Ga5As5H5IBr4 [Cm] by r2SCAN+rVV10 -> ρ 4.26 g/cm^3, E_compound − E_competing phases 28 meV/atom, E_coh 2.88 eV per atom
CoCrO4 [Pnma] by r2SCAN+U shifted to the HSE06 gap -> static index of refraction (electronic only) 2.31, electronic part of the relative permittivity (ε_el) 5.32, n at 589 nm 2.51, Δn(λ → ∞) 0.160, birefringence Δn at 589 nm 0.173, direct absorption edge (α = 1 μm⁻¹) 2.53 eV
Cd4MgHgSe4Te2 [Pmm2] by r2SCAN0+SOC -> V/N 30.1 Å^3/atom
RbNp2Cl8 [P-1] by r2SCAN+rVV10 -> site-resolved magnetic moment (Np) 3.31 Bohr magnetons
W3Ta [Pmm2] by r2SCAN -> enthalpy of formation 0.09 eV per atom
K6B2Sb2AsP [P1] by PBEsol -> V/N 32.6 Å^3/atom
Ca2PdAg6 [C2/m] by r2SCAN -> principal component of the electric field gradient at the calcium site -2.41 ×10²¹ V/m², asymmetry parameter of the electric field gradient at Ca 0.28, magnitude of C_Q(Ca) 2.38 MHz, highest pure quadrupole resonance frequency of calcium 0.505 MHz, principal component of the electric field gradient at the palladium site 15.4 ×10²¹ V/m², asymmetry parameter of the electric field gradient at Pd 0.62
Rb2CoCrS4 [Fddd] by r2SCAN+rVV10 -> energy above hull (E_hull) 19 meV/atom, E_coh 3.87 eV per atom, ρ 3.33 g/cm^3
BaCaSr4In2O2 [I4/mmm], +2.25% shear strain between [001] and [100] by r2SCAN -> lowest zone-center optical phonon frequency (negative if imaginary) 20.99 1/cm
BaRuIrSi2 [I-4m2] by r2SCAN -> shear elastic modulus 60.8 GPa, elastic modulus 145 GPa, negative ratio of transverse to axial strain 0.19, ρ 7.94 g/cm^3, B 65.8 GPa, elastic anisotropy (universal index) 1.3
RbAgC2N2 [R-3m] by LAK (remark: doubtful: it includes the strain energy of another functional's geometry) -> enthalpy of formation -0.15 eV per atom
Ba2CuMgNi2F14 [P-1] by HSE06 -> calculated minimum vertical gap between the valence and conduction bands 0.66 eV